ordered Si0.5Ge0.5O2 (C2221) by DFT (PBE) -> average bond length from Ge to its 4 closest atoms 1.756 Å